MgO by GGA-PBEsol → conventional cell volume 74.96 Å³, number of atoms in the cell 8, volume per atom 9.370 Å³
Cs2LiInBi2 (Ibam) by r2SCAN+rVV10 → conventional cell volume 915.1 Å³, number of formula units Z 4, volume per atom 38.13 Å³
AgVOSe (Pmm2, No. 25) by GGA-PBEsol → conventional cell volume (Z = 1) 71.12 Å³
PtCu (Pmmn, No. 59) by rMS-RPBEl → conventional cell volume (Z = 2) 53.61 Å³
C38H40Cl6N6O2S2 (P-1) by PET-OMAD-S+D3(BJ) (machine-learned potential) (remark: doubtful: the cell isn't fully relaxed) → conventional cell volume 970.5 Å³, number of atoms in the cell 94
AgBiI₄ (Imma, No. 74) by r²SCAN → conventional cell volume 966.6 Å³, number of atoms in the cell 24
Ta2MoPt (P4/mmm) by r²SCAN → conventional cell volume (4 atoms) 66.61 Å³
BiSb₂Te₄ (R3̄m, No. 166) by r2SCAN+rVV10 → conventional cell volume (hexagonal axes) 689.9 Å³, number of atoms in the cell 21
Li₂IrTl (F4̄3m, No. 216) by r²SCAN → conventional cell volume 255.0 Å³, number of atoms in the cell 16
TaNiGa (F4̄3m, No. 216) by r²SCAN → conventional cell volume 185.2 Å³, number of formula units Z 4
Ru₄CoAl₅ (P4/mmm, No. 123) by optB88-vdW → conventional cell volume 131.7 Å³, number of atoms in the cell 10, volume per atom 13.17 Å³
MnCo₂Pd₉ (P4/mmm, No. 123) by HSE → conventional cell volume (12 atoms) 177.3 Å³, volume per atom 14.78 Å³
Ti₄NiCd (P4/mmm, No. 123) by GGA-PBE → conventional cell volume 99.90 Å³, number of formula units Z 1
Ag by LDA → conventional cell volume (4 atoms) 64.58 Å³
KAgTe (P6̄m2, No. 187) by GGA-PBEsol → conventional cell volume 94.65 Å³, number of atoms in the cell 3, volume per atom 31.55 Å³
Cd2GeAs4 (Pnma) by r²SCAN → conventional cell volume 693.6 Å³, number of formula units Z 4
Zr₃GaN (Cmcm, No. 63) by r²SCAN → conventional cell volume (Z = 4) 343.2 Å³
Na₂LiGaI₄ (I4/mmm, No. 139) by GGA-PBEsol → conventional cell volume (Z = 2) 501.4 Å³, volume per atom 31.34 Å³
Ti3MoS8 (P-6m2) by vdW-DF-cx → conventional cell volume (Z = 1) 221.0 Å³, volume per atom 18.41 Å³
In₃AlTeSe₃ (P3m1, No. 156) by PET-OMAD-S+D3(BJ) (machine-learned potential) → conventional cell volume 222.4 Å³, number of formula units Z 1, volume per atom 27.80 Å³
LuAg₂FeO₄ (C2/m, No. 12) by SevenNet-0 (machine-learned potential) → conventional cell volume 229.6 Å³, number of formula units Z 2
RuNiSi4 (R-3m) by GGA-PBEsol → conventional cell volume (hexagonal axes, Z = 3) 251.4 Å³, volume per atom 13.97 Å³
Zr4Se3S5 (P1) by PET-MAD-S 1.6 (machine-learned potential) → conventional cell volume 266.1 Å³, number of formula units Z 1
Ca₁₂Al₁₄O₃₃ (I4̄, No. 82) by r²SCAN → conventional cell volume (118 atoms) 1715 Å³
GaAl₅As₄Sb₂ (P3m1, No. 156) by revTPSS → conventional cell volume 300.6 Å³, number of atoms in the cell 12, volume per atom 25.05 Å³
CaS₃ (Aea2, No. 41) by HSE → conventional cell volume 361.6 Å³, number of formula units Z 4
Zn₂HgTe₃ (I2₁2₁2₁, No. 24) by HISS → conventional cell volume (Z = 4) 657.3 Å³
Rb₄ZnSb₂ (R3̄m, No. 166) by r²SCAN → conventional cell volume (hexagonal axes, 21 atoms) 1002 Å³
TiCu₂Ag₆ (Immm, No. 71) by r²SCAN → conventional cell volume (Z = 2) 289.5 Å³
P₂OS₂ (Cmc2₁, No. 36) by rVV10 → conventional cell volume (20 atoms) 405.4 Å³
NaAcPb2Se4 (I4/mmm) by MACE-MPA-0 (machine-learned potential) → conventional cell volume (16 atoms) 481.8 Å³, volume per atom 30.11 Å³
T-La₂CuO₄ (I4/mmm, No. 139) by MACE-MPA-0 (machine-learned potential) → conventional cell volume 205.4 Å³, number of formula units Z 2